[DFT (r2SCAN)] V6AuSb (Pm-3): logarithmic volume derivative of the magnetic moment = 2.77, bulk modulus B = 133 GPa
[DFT (r2SCAN)] Mg2HfFeRh4 (P4/mmm): Hf 5d projected DOS at the Fermi level (states/eV per Hf atom) = 0.26, Fe 3d projected DOS at the Fermi level (states/eV per Fe atom) = 0.19, Rh 4d projected DOS at the Fermi level (states/eV per Rh atom) = 0.12
[rigid-ion Morse (force field)] barium orthostannate (Ba2SnO4) (P21/m): maximum zone-centre vibrational frequency of the computational cell = 762.0 cm^-1
[DFT-PBEsol] LaRhGa, (10-10)-oriented film, slab thickness of about 12 Å, surface indexed in the ordered cell: E_vac − E_F = 2.71 eV